{"formula": "RaCo₂(AsO₄)₂", "sg": "R3̄", "xc": "r2SCAN+U shifted to the HSE06 gap", "onset of direct absorption at 1 per μm [eV]": 4.18, "theoretical onset above band gap [eV]": 0.50, "onset of direct absorption at 10 per μm [eV]": 5.67, "direct absorption at 589 nm [per μm]": 0.00, "efficiency of an ideal solar cell 0.5 μm thick by direct absorption [%]": 0.0}
{"formula": "C₁₂H₁₂Br₄CuN₂", "sg": "P1̄", "xc": "r2SCAN+rVV10 shifted to the HSE06 gap", "onset of direct absorption at 1 per μm [eV]": 3.21, "theoretical onset above band gap [eV]": 0.39, "onset of direct absorption at 10 per μm [eV]": 3.96, "direct absorption at 589 nm [per μm]": 0.00, "efficiency of an ideal solar cell 0.5 μm thick by direct absorption [%]": 1.9}
{"formula": "MnAsO₄", "sg": "Cc", "xc": "r2SCAN+U shifted to the HSE06 gap", "onset of direct absorption at 1 per μm [eV]": 2.92, "theoretical onset above band gap [eV]": 0.07, "onset of direct absorption at 10 per μm [eV]": 3.11, "direct absorption at 589 nm [per μm]": 0.00, "efficiency of an ideal solar cell 0.5 μm thick by direct absorption [%]": 5.4}
{"formula": "Na₂CdSnBr₆", "sg": "R3", "xc": "r2SCAN+rVV10 shifted to the HSE06 gap", "onset of direct absorption at 1 per μm [eV]": 3.39, "theoretical onset above band gap [eV]": 0.33, "onset of direct absorption at 10 per μm [eV]": 3.43, "direct absorption at 589 nm [per μm]": 0.00, "efficiency of an ideal solar cell 0.5 μm thick by direct absorption [%]": 1.6}